First-principles data

S1 Te1 Ti1 (P-6m2), pressurized to 6 GPa; HSE06+D3(BJ); average DOS within approximately ±0.2 eV of the Fermi level: 0.502 states/eV per atom; spin polarisation near the Fermi level: 25.76 %; highest spin magnetic moment among all atomic sites: 0.118 μB
Ca5 Pt3 (I4/mcm); r²SCAN; ratio of absorption cross-section to particle volume for a small sphere suspended in water at wavelengths of 400 to 700 nm: 29 μm²/μm³; ratio of absorption cross-section to particle volume for a small sphere suspended in water at wavelengths of 700 to 1350 nm: 5.4 μm²/μm³
Lu1 N2 Zr1 (R-3m); r²SCAN; theoretical E_g: 0.00 eV
thorium diselenide (ThSe2) (Pnma), free holes; HSE06+SOC; Seebeck coefficient S at T = 900 K and doping concentration 1e+18 cm⁻³: 631 μV K⁻¹; Seebeck coefficient S at T = 900 K and doping concentration 1e+19 cm⁻³: 453 μV K⁻¹; Seebeck coefficient S at T = 900 K and doping concentration 1e+20 cm⁻³: 268 μV K⁻¹; Seebeck coefficient S at T = 900 K and doping concentration 1e+21 cm⁻³: 111 μV K⁻¹
Ca6 O8 Sn1 (Fm-3m), Ca–Sn antisite pair, charge: 0; r²SCAN; swap energy ΔE_swap for two nearby atoms: 2.17 eV
Cl5 Cs2 F1 Ir1 (100) (I4mm), d_slab = 3.6 Å; SevenNet-0 (machine-learned potential); surface formation energy: 0.12 J/m2
Ba2 La1 Mo1 O6 (P21/c); r2SCAN+U; elastic stiffness constant C11: 184 GPa; elastic stiffness constant C12: 115 GPa; elastic stiffness constant C13: 105 GPa; elastic stiffness constant C22: 185 GPa; elastic stiffness constant C23: 70.4 GPa; elastic stiffness constant C33: 204 GPa
Rh3 Sb1 Te1 (Pmc21), Mössbauer hyperfine parameters of 121Sb; r²SCAN; δ_IS (Sb, rel. to InSb): 1.69 mm/s; signed quadrupole coupling constant (QCC) of Sb: -9.17 mm/s; zz component of the Sb electric-field-gradient tensor in its principal axis system: 20.9 ×10²¹ V/m²; Sb quadrupolar asymmetry parameter η_Q: 0.08
C2 Ga1 Ti4 Zn1 (P-6m2); r²SCAN; modulus of the gallium nuclear quadrupole coupling e²Qq/h: 64.6 MHz; highest pure quadrupole resonance frequency of gallium: 32.3 MHz; zz component of the C electric-field-gradient tensor in its principal axis system: 0.22 ×10²¹ V/m²; C quadrupolar asymmetry parameter η_Q: 0.00
In2SnS (I-42d); PET-OMAD-S (machine-learned potential) (remark: without LO-TO splitting); highest Γ-point phonon frequency: 225 cm^-1
Rb3 S6 Tl2 U1 (C2/m); r2SCAN+rVV10; DOS(E_F) (with SOC): 0.31 per eV per atom
F8 Ti1 Zn2 (C2/m), free holes; r2SCAN+SOC; Seebeck coefficient S at T = 600 K and doping concentration 1e+18 cm⁻³: 828 μV K⁻¹; Seebeck coefficient S at T = 600 K and doping concentration 1e+19 cm⁻³: 630 μV K⁻¹; Seebeck coefficient S at T = 600 K and doping concentration 1e+20 cm⁻³: 432 μV K⁻¹; Seebeck coefficient S at T = 600 K and doping concentration 1e+21 cm⁻³: 234 μV K⁻¹